beryllium nickel fluoride BeNiF$_{6}$ in R$\bar{3}$; HSEsol; conventional cell volume (hexagonal axes, 24 atoms): 217.4 Å³
yttrium cobalt iron germanide YCoFeGe$_{2}$ in I$\bar{4}$m2; PET-OMat-S (machine-learned potential); conventional cell volume: 160.1 Å³; number of formula units Z: 2; volume per atom: 16.01 Å³
Pd-Cu compound Pd$_{5}$Cu$_{3}$ in Fmmm; r2SCAN; conventional cell volume (32 atoms): 440.0 Å³
LaWFe in Imma; r2SCAN; conventional cell volume (Z = 4): 224.0 Å³; volume per atom: 18.67 Å³